{"formula": "PbGeSi₈", "sg": "#160", "xc": "r2SCAN", "volume of the conventional unit cell (hexagonal axes, 30 atoms) [Å³]": 660.0, "volume per atom [Å³]": 22.00}
{"formula": "Pd₆MnTa", "sg": "#123", "xc": "r2SCAN", "conventional cell volume (8 atoms) [Å³]": 120.5}
{"formula": "Ga₄Mn", "sg": "#58", "xc": "r2SCAN", "unit-cell volume (Z = 2) [Å³]": 182.0, "volume per atom [Å³]": 18.20}
{"formula": "Sn₂TiO₄", "sg": "#135", "xc": "HSE06", "unit cell volume (Z = 4) [Å³]": 431.2}
{"formula": "ordered HgGe₀.₅Si₀.₅P₂", "sg": "#82", "xc": "SG4", "volume of the unit cell [Å³]": 341.1, "number of atoms in the cell": 16, "volume per atom [Å³]": 21.32}
{"formula": "Np₂Tl₃LiTe₆", "sg": "#12", "xc": "r2SCAN+rVV10", "cell volume [Å³]": 810.5, "number of atoms in the cell": 24}
{"formula": "Y2HfO3", "sg": "I4/mmm", "xc": "rev-vdW-DF2", "unit-cell volume (12 atoms) [Å³]": 157.0}
{"formula": "Zn₄SSeTe₂", "sg": "#8", "xc": "Stillinger-Weber (force field)", "volume of the conventional unit cell [Å³]": 397.7, "number of formula units Z": 2}
{"formula": "AlIr₄", "sg": "#87", "xc": "SevenNet-l3i5 (machine-learned potential)", "volume of the conventional unit cell (10 atoms) [Å³]": 144.2}
{"formula": "Ir₂YP₂", "sg": "#139", "xc": "PBE", "unit-cell volume [Å³]": 158.4, "number of atoms in the cell": 10}
{"formula": "ordered PbMg₀.₅Hg₀.₅S₂", "sg": "#25", "xc": "r2SCAN", "unit cell volume [Å³]": 185.4, "number of atoms in the cell": 8, "volume per atom [Å³]": 23.18}
{"formula": "SnIn₂Rh₂", "sg": "#164", "xc": "HSEsol", "cell volume (Z = 1) [Å³]": 92.34}